{"compound": "Cs4ThMo4O16", "space_group": "P2/c", "method": "r2SCAN shifted to the HSE06 gap", "static index of refraction (electronic only)": 1.87, "ion-clamped dielectric constant": 3.49, "index of refraction at 589 nm": 1.91, "long-wavelength Δn": 0.009, "589 nm birefringence": 0.010, "Abbe number V_d": 32}